vdW-DF3-opt1 run on TeOCl₄ [I4/m] finished: unit cell volume (Z = 2) = 277.1 Å³
DFT-PBEsol run on ordered Cd₀.₂₅Hg₀.₇₅Te [Amm2] finished: unit cell volume = 584.7 Å³, number of atoms in the cell = 16, volume per atom = 36.54 Å³
r2SCAN+rVV10 run on BiKS₂ [R3̄m] finished: unit cell volume (hexagonal axes) = 321.5 Å³, number of formula units Z = 3, volume per atom = 26.79 Å³
DFT-PBEsol run on HfSi₂ [I4/mmm] finished: unit cell volume (6 atoms) = 94.15 Å³
DFT-r2SCAN run on Co4SiP3 [Pm] finished: unit cell volume (8 atoms) = 90.08 Å³
PBE+D3(BJ) run on CdI2-type HfSe₂ finished: unit cell volume (Z = 1) = 72.66 Å³, volume per atom = 24.22 Å³
DFT (LDA) run on Pb₅Mg₃Se₂Te₆ [Cm] finished: unit cell volume = 1020 Å³, number of atoms in the cell = 32
rSCAN run on LiPd2Si [Fm-3m] finished: unit cell volume = 207.7 Å³, number of atoms in the cell = 16
DFT-r2SCAN run on Al₂Ti₆C [Fm3̄m] finished: unit cell volume (36 atoms) = 558.1 Å³
DFT-HSE06 run on H4NCl [P-43m] finished: unit cell volume (6 atoms) = 57.30 Å³
DFT-PBEsol run on FeGe4S2Te3 [Cm] finished: unit cell volume (Z = 2) = 437.3 Å³
DFT-PBEsol run on CuTi₂ZrN [P4/mmm] finished: unit cell volume = 71.62 Å³, number of formula units Z = 1
DFT-r2SCAN run on AlKS₃ [Cmc2₁] finished: unit cell volume = 506.6 Å³, number of formula units Z = 4
DFT-r2SCAN run on AlB₈ [P3̄m1] finished: unit cell volume = 212.5 Å³, number of atoms in the cell = 27
MS0 run on InCuSiTe₄ [I4̄] finished: unit cell volume (14 atoms) = 439.5 Å³
DFT-r2SCAN run on ZnNi₄Mn [C2/m] finished: unit cell volume (Z = 2) = 136.3 Å³